First-principles data

formula; space group; method; remark; result
trigonal BaZn3(BO3)2F2; P-3; DFT-r2SCAN; -; "energy above the hull (EAH) 12 meV atom⁻¹; crystal binding energy relative to isolated atoms 5.23 eV per atom; crystallographic density D_x 5.10 g/cm3"
tetragonal AgBiMo4O14; I4; DFT-r2SCAN; -; "energy above the hull (EAH) 45 meV atom⁻¹; crystal binding energy relative to isolated atoms 5.21 eV per atom; crystallographic density D_x 4.65 g/cm3; ΔE_f with SOC -1.810 eV per atom"
triclinic Li6Pu2O7; P-1; DFT-r2SCAN; -; "energy above the hull (EAH) 44 meV atom⁻¹; crystal binding energy relative to isolated atoms 4.97 eV per atom; crystallographic density D_x 5.84 g/cm3; ΔE_f with SOC -2.596 eV per atom"
monoclinic Eu3NbO6; P21/c; DFT-r2SCAN; -; "energy above the hull (EAH) 0.0 meV atom⁻¹; crystal binding energy relative to isolated atoms 6.25 eV per atom; crystallographic density D_x 7.49 g/cm3"
monoclinic Ag2NCl3; C2/m; r2SCAN+rVV10; -; "energy above the hull (EAH) 36 meV atom⁻¹; crystal binding energy relative to isolated atoms 3.02 eV per atom; crystallographic density D_x 4.11 g/cm3"
hexagonal CsTmS2; P63/mmc; r2SCAN+rVV10; 4f levels left out; "energy above the hull (EAH) 0.0 meV atom⁻¹; crystallographic density D_x 5.51 g/cm3"
monoclinic strontium tantalum oxynitride; Cc; DFT-r2SCAN; -; "energy above the hull (EAH) 0.0 meV atom⁻¹; crystal binding energy relative to isolated atoms 6.72 eV per atom; crystallographic density D_x 7.96 g/cm3; ΔE_f with SOC -2.675 eV per atom"
triclinic C16H14CoN2O5; P-1; r2SCAN+rVV10; -; "energy above the hull (EAH) 154 meV atom⁻¹; crystal binding energy relative to isolated atoms 5.20 eV per atom; crystallographic density D_x 1.75 g/cm3"